DFT (r2SCAN) gives Cu2Pt3Ba (P6/mmm) an a-axis resistivity at 300 K of 20 micro-ohm cm and a resistivity parallel to c at 300 K of 16 micro-ohm cm.
DFT (r2SCAN) predicts that PdFeLa2N (P4/mmm) has a maximum integrated spin magnetization within an atomic sphere of 2.15 μB.
LAK gives CoBr2 (P-3m1) an incompressibility of 24 GPa. In experiments on it, the bulk modulus is 24.9 GPa.
r2SCAN+rVV10 predicts that TmO2H2Cl (Pnma) (at a temperature of 300 K) has a κph of 5.6 W/(m K), an isotopically pure lattice thermal conductivity of 5.6 W/(m K), a κL at 100 nm grain size of 4.0 W/(m K), a lattice thermal diffusivity (D_lat) of 2.3 mm²/s and a CV of 2.43 MJ/(m³ K).
hybrid DFT (HSE06) gives AuAsTe4 (C2/m) (+1.5% strain along the [100] axis, no transverse cell relaxation) a calculated bandgap energy of 0.00 eV.
DFT (r2SCAN) gives Ti2FeIn (P4/mmm) a V/N of 16.5 A^3/atom.
an estimate of Ce³⁺'s light (r2SCAN+U ΔSCF and a learned potential's force constants) predicts that LaBaNaSiO5 (Ima2) has an estimated Ce³⁺ Stokes shift of 0.56 eV and an estimated PL linewidth of each Ce(III) doublet component at T = 300 K of 304 meV.
r2SCAN shifted to the HSE06 gap+SOC gives Bi2ZnK3Cs (P6_3/mmc) a static refractive index n(0) of 2.69, an optical permittivity ε_opt of 7.22, a refractive index at 589 nm of 3.08, a Δn (long-wavelength limit) of 0.734, an optical birefringence at 589 nm of 0.732 and a direct absorption onset at α = 1 μm⁻¹ of 1.24 eV.
r2SCAN+rVV10 with HSE06 band edges predicts that interstitial H in ZrSe3 (P21/m) (in the growth that favours it most) (remark: further charges may be stable) has an energy of formation for net charge +1 with the electron chemical potential at the VBM of 1.15 eV, an energy of formation for net charge 0 with the electron chemical potential at the VBM of 2.09 eV and an energy of formation for net charge -1 with the electron chemical potential at the VBM of 2.96 eV.
hybrid DFT (HSE06) gives Ba4MgTe5 (I4/mmm) a V/N of 40.8 A^3/atom.
HSE06+SOC gives electrons in AgTaF6 (R-3) (remark: The electrons are so heavy that they may hop rather than move in bands, which the calculation assumes) a thermopower S with 1e+18 carriers/cm³ at 300 K of -758 μV/K, a thermopower S with 1e+19 carriers/cm³ at 300 K of -560 μV/K, a thermopower S with 1e+20 carriers/cm³ at 300 K of -362 μV/K and a thermopower S with 1e+21 carriers/cm³ at 300 K of -172 μV/K.
DFT (r2SCAN) predicts that Sn3Ba (P6_3/mmc) has a ΔHf of -0.48 eV atom⁻¹. In experiments on it, the formation enthalpy is -189 kJ/mol (relative to gray tin).
DFT (r2SCAN) predicts that Sr3CuIrO6 (C2/c) (at 300 K) has a frequency ω at which the normalized cumulative κL reaches 50% of 62 1/cm and a frequency ω at which the normalized cumulative κL reaches 90% of 149 1/cm.
DFT (r2SCAN) gives SnPtBaSi2 (I4mm) an elastic stiffness C11 of 143 GPa, an elastic stiffness C12 of 62.0 GPa, an elastic stiffness C13 of 54.5 GPa, an elastic stiffness C33 of 136 GPa, an elastic stiffness C44 of 50.7 GPa and an elastic stiffness C66 of 43.7 GPa.
r2SCAN+U gives MoInCdO4 (Imma) a total magnetic moment per atom of 0.00 μB/atom.
r2SCAN with HSE06 band edges gives the point defect V_F in CuBaSF (P4/nmm) (optimal growth conditions for forming the defect) a defect formation energy at mid-gap of 1.76 eV.